Calculated properties

AuInS2 [No. 72] was studied in r2SCAN+rVV10 and r2SCAN, where its electron Frohlich coupling equals 0.512, its electron polaron binding equals 15 meV, its electron polaron mass equals 0.40 m_e, its hole Frohlich coupling equals 0.634, its hole polaron binding equals 18 meV and its hole polaron mass equals 0.56 m_e.